r2SCAN gives tetragonal Lu2Fe2Ga11 (I4/mmm, No. 139) a current spin polarization along the optimal direction of 9 %, a largest altermagnetic splitting between spin-up and spin-down bands of 0.65 eV, an average altermagnetic spin splitting of 0.164 eV and an energy of the lowest non-altermagnetic order relative to the lowest altermagnetic order of 8.1 meV per magnetic atom.

r2SCAN+rVV10 predicts that monoclinic Cu2F5 (C2/c, No. 15) has a current spin polarization along the optimal direction of 0.0 %, a largest altermagnetic splitting between spin-up and spin-down bands of 0.00 eV, an average altermagnetic spin splitting of 0.000 eV and an energy of the lowest non-altermagnetic order relative to the lowest altermagnetic order of -102.7 meV per magnetic atom.

r2SCAN+rVV10 gives monoclinic Fe2VS4 (Pc, No. 7) a current spin polarization along the optimal direction of 0.0 %, a largest altermagnetic splitting between spin-up and spin-down bands of 0.00 eV, an average altermagnetic spin splitting of 0.000 eV and an energy of the lowest non-altermagnetic order relative to the lowest altermagnetic order of -21.6 meV per magnetic atom.

r2SCAN+U+rVV10 gives Rb2FeCrBr6 (Cc) a current spin polarization along the optimal direction of 0.0 %, a largest altermagnetic splitting between spin-up and spin-down bands of 0.00 eV, an average altermagnetic spin splitting of 0.000 eV and an energy of the lowest non-altermagnetic order relative to the lowest altermagnetic order of -6.5 meV per magnetic atom.

r2SCAN gives monoclinic RuO(SO4) (C2/c, No. 15) a current spin polarization along the optimal direction of 0.0 %, a largest altermagnetic splitting between spin-up and spin-down bands of 0.00 eV, an average altermagnetic spin splitting of 0.000 eV and an energy of the lowest non-altermagnetic order relative to the lowest altermagnetic order of -0.9 meV per magnetic atom.

r2SCAN+rVV10 predicts that trirutile MnSb2O6 has a current spin polarization along the optimal direction of 0.0 %, a largest altermagnetic splitting between spin-up and spin-down bands of 0.00 eV, an average altermagnetic spin splitting of 0.000 eV and an energy of the lowest non-altermagnetic order relative to the lowest altermagnetic order of -4.6 meV per magnetic atom.

r2SCAN+rVV10 gives orthorhombic ReCl4 (P2_12_12, No. 18) a current spin polarization along the optimal direction of 0.0 %, a largest altermagnetic splitting between spin-up and spin-down bands of 0.00 eV, an average altermagnetic spin splitting of 0.000 eV and an energy of the lowest non-altermagnetic order relative to the lowest altermagnetic order of -2.8 meV per magnetic atom.

r2SCAN+U predicts that tetragonal BeNi2OF4 (I4_1/amd, No. 141) has a current spin polarization along the optimal direction of 0.0 %, a largest altermagnetic splitting between spin-up and spin-down bands of 0.00 eV, an average altermagnetic spin splitting of 0.000 eV and an energy of the lowest non-altermagnetic order relative to the lowest altermagnetic order of -1.7 meV per magnetic atom.

r2SCAN+U predicts that WO2 (P42/mnm) has a current spin polarization along the optimal direction of 0.0 %, a largest altermagnetic splitting between spin-up and spin-down bands of 0.00 eV, an average altermagnetic spin splitting of 0.000 eV and an energy of the lowest non-altermagnetic order relative to the lowest altermagnetic order of -164.0 meV per magnetic atom.

r2SCAN+U+rVV10 predicts that tetragonal TlWCl6 (P4_2/mmc, No. 131) has a current spin polarization along the optimal direction of 0.0 %, a largest altermagnetic splitting between spin-up and spin-down bands of 0.00 eV, an average altermagnetic spin splitting of 0.000 eV and an energy of the lowest non-altermagnetic order relative to the lowest altermagnetic order of -2.5 meV per magnetic atom.

r2SCAN+U predicts that monoclinic NaBeFeO3 (Cc, No. 9) has a current spin polarization along the optimal direction of 0.0 %, a largest altermagnetic splitting between spin-up and spin-down bands of 0.00 eV, an average altermagnetic spin splitting of 0.000 eV and an energy of the lowest non-altermagnetic order relative to the lowest altermagnetic order of -2.4 meV per magnetic atom.

r2SCAN+U gives rhombohedral NiMnO3 (R3c, No. 161) a current spin polarization along the optimal direction of 0.0 %, a largest altermagnetic splitting between spin-up and spin-down bands of 0.00 eV, an average altermagnetic spin splitting of 0.000 eV and an energy of the lowest non-altermagnetic order relative to the lowest altermagnetic order of -23.2 meV per magnetic atom.

r2SCAN+rVV10 predicts that hexagonal NiMn2S3 (P6_3/mcm, No. 193) has a current spin polarization along the optimal direction of 0.0 %, a largest altermagnetic splitting between spin-up and spin-down bands of 0.00 eV, an average altermagnetic spin splitting of 0.000 eV and an energy of the lowest non-altermagnetic order relative to the lowest altermagnetic order of -12.4 meV per magnetic atom.

r2SCAN predicts that Y2Mo2O7 (Fd-3m) has a current spin polarization along the optimal direction of 0.0 %, a largest altermagnetic splitting between spin-up and spin-down bands of 0.00 eV, an average altermagnetic spin splitting of 0.000 eV and an energy of the lowest non-altermagnetic order relative to the lowest altermagnetic order of -144.9 meV per magnetic atom.

r2SCAN predicts that cubic MnHfF6 (Fm-3m, No. 225) has a current spin polarization along the optimal direction of 0.0 %, a largest altermagnetic splitting between spin-up and spin-down bands of 0.00 eV and an average altermagnetic spin splitting of 0.000 eV.

r2SCAN predicts that tetragonal Rb3MnH5 (I4/mcm, No. 140) has a current spin polarization along the optimal direction of 0.0 %, a largest altermagnetic splitting between spin-up and spin-down bands of 0.00 eV and an average altermagnetic spin splitting of 0.000 eV.